{"formula": "Na2CoGeO4", "sg": "Pc, No. 7", "xc": "r²SCAN+U", "cell volume V (Z = 2) [Å³]": 213.6, "volume per atom [Å³]": 13.35}
{"formula": "InSe2", "sg": "P-3m1, No. 164", "xc": "MS-B86bl", "cell volume V [Å³]": 73.27, "number of atoms in the cell": 3, "volume per atom [Å³]": 24.42}